Simulation summary

KNdP4O12 [P21] by r²SCAN -> electron mass (at 11° from the normal to the bc plane) 0.56 m_e, electron mass (along b) 0.60 m_e, electron mass (at 11° from c) 0.62 m_e
AuCaInO4 [C2/c, No. 15] by r²SCAN -> density 7.16 g/cm³, cohesive energy 4.38 eV/atom
La3SbSn [Cmmm, No. 65] by r2SCAN+rVV10 -> electrons per atom (filled shells, La 5d) 2.1, band centre from the Fermi level (filled shells, La 5d) -1.60 eV, electrons per atom (filled shells, La 4f) 0.1, band centre from the Fermi level (filled shells, La 4f) -1.25 eV, electrons per atom (filled shells, Sn 5s) 1.3, band centre from the Fermi level (filled shells, Sn 5s) -6.88 eV
MgPt6Zn [Fm-3m, No. 225], -2.4% (111) biaxial strain, out-of-plane dimension fixed by HSE -> density of states within about 0.2 eV of the Fermi level 0.652 states/eV per atom, energy relative to the unstrained cell 29.95 meV/atom, mean in-plane stress, positive in tension -14.68 GPa
Ca4GaIr [C2/c, No. 15] by r²SCAN -> interband ε2 (3 eV) 6.2, interband ε2 (5 eV) 4.5
AgCr2S4 [C2/m, No. 12] by LDA -> density of states within about 0.2 eV of the Fermi level 0.409 states/eV per atom, spin polarisation near the Fermi level 90.46 %, largest spin moment on one atom 2.627 μB
aluminum arsenide/AlAs0.8125P0.1875 heterojunction, strained to GaAs (001) by HSE06 + SOC -> electron barrier from the first layer into the second -0.090 eV, hole barrier from the first layer into the second 0.078 eV, theoretical first layer's gap 1.971 eV, theoretical second layer's gap 1.959 eV
tetragonal thallium indium ditelluride [I4/mcm, No. 140] by DD-RSH-CAM with spin-orbit coupling -> theoretical band gap 0.84 eV [experiment: band gap = 0.86 eV (indirect)]
MgNiNpO6 [C2/c, No. 15] by r2SCAN+U -> mean Bader basin volume (Mg) 4.9 Å³, mean Bader basin volume (Ni) 7.6 Å³, mean Bader basin volume (Np) 13.0 Å³, mean Bader basin volume (O) 12.8 Å³
BaBr5ClPb2 [Cm, No. 8] by GGA-PBEsol -> energy of formation -1.50 eV per atom
Rb2CrNp2S6 [C2/m] by r2SCAN+rVV10 -> nearest neighbours (Cr–S) 2.49 Å, nearest neighbours (Np–S) 2.73 Å, nearest neighbours (Rb–S) 3.28 Å
Sr2Cu3Si2 [C2/m] by r²SCAN -> reflectance (450 nm) 42 %, reflectance (550 nm) 49 %, reflectance (633 nm) 49 %, reflectance (650 nm) 49 %
AuCuPd2V6 [Amm2, No. 38], ε_[001] = -1%, uniaxial by SevenNet-0 (machine-learned potential) -> lowest optical phonon at the zone centre (negative if imaginary) 48.03 cm⁻¹
amorphous Hf0.77Al0.12Ti0.11O1.94 by r2SCAN+rVV10 (remark: a learned potential made the glass; this method failed its lab check; its conductivities tend to be low) -> Allen-Feldman thermal conductivity (600 K) 1.02 W/(m K)
As3Pd4Se5 [R3, No. 146] by r²SCAN -> field gradient Vzz (As) 14.6 ×10²¹ V/m², field gradient's asymmetry (As) 0.12, quadrupole coupling size (As) 110 MHz, highest NQR line (As) 55.1 MHz
Cd2HgS3 [Cmc21] by GGA-PBEsol -> lowest optical phonon at the zone centre (negative if imaginary) 31.38 cm⁻¹, mean lattice thermal conductivity at 300 K 2.307 W/(m K), mean lattice thermal conductivity at 300 K with a single isotope of each element 2.332 W/(m K)
ScMg4Ag [P4/mmm] by r²SCAN -> bulk modulus 50 GPa
As2Cd2CsK [P4mm, No. 99] by mTASK (remark: doubtful) -> mean electron mass 0.23 electron masses
Al3Ir2NiSc2Ti [Amm2, No. 38] by r²SCAN -> bulk modulus 148 GPa
amorphous As0.35Sb0.3Se0.35 by r²SCAN (remark: a learned potential made the glass) -> static dielectric constant 27.466
AlFeGa2Mn2 [Cmmm, No. 65] by r²SCAN -> largest atomic moment 3.32 μB, magnetisation 0.00 T, size of the spin polarisation at Fermi level 0.00 %, lead of parallel spins over the best other order -72 meV per magnetic atom
Al4LaRh [Pmma, No. 51] by r²SCAN -> bulk modulus 94 GPa
Al3In2PdY3 [P-62m, No. 189] by r²SCAN -> reflectance (450 nm) 49 %, reflectance (550 nm) 53 %, reflectance (633 nm) 51 %, reflectance (650 nm) 51 %
Ag6AlGa2 [P-1, No. 2] by r²SCAN -> electrons per atom (filled shells, Al 3p) 2.4, band centre from the Fermi level (filled shells, Al 3p) -4.12 eV
Mo2O11P2 [Pnma, No. 62], N-for-O substitution (N_O), 4c site (0.41, 0.25, 0.86) by HSE -> transition level above valence band (0/-1) 2.14 eV, transition level below conduction band (0/-1) 2.08 eV
BaZrN2 [I-42d] by r²SCAN -> bulk modulus 86 GPa
MoN3Y [C2/c, No. 15] by r²SCAN -> isochoric specific heat at 298 K 0.403 J/(g K)
B2O6Rb2Th [R-3m, No. 166] by r²SCAN -> mean Bader charge (Rb) 0.86 e, mean Bader charge (Th) 2.83 e, mean Bader charge (B) 2.41 e, mean Bader charge (O) -1.56 e
NbFe6Ge4Si2 [P6/mmm] by PET-OMat-S (machine-learned potential) -> volume 12.9 Å³ per atom
AgAl3Ba2Ga4 [P-4m2, No. 115] by r²SCAN (remark: metallic, and in good metals electrons carry most of the heat) -> bulk over shear modulus 1.75, longitudinal sound speed 4.24 km/s, transverse sound speed 2.42 km/s, mean sound speed 2.68 km/s, Debye temperature 282 K, minimum lattice thermal conductivity 0.63 W/(m K)
Bi2MgO4 [C2/m, No. 12], Ni-for-Mg substitution (Ni_Mg) by r2SCAN with HSE06 band edges -> emission width at 300 K (electron capture at charge +1) 0.64 eV
GeLaPt2 [Cmcm, No. 63] by r²SCAN -> energy of formation -1.09 eV per atom